First-principles data

[r²SCAN with HSE06 band edges] ErSi/Si(110) contact, with segregated Y (remark: this method failed its lab check; 4f levels left out): electron barrier = 0.52 eV, hole barrier = 0.60 eV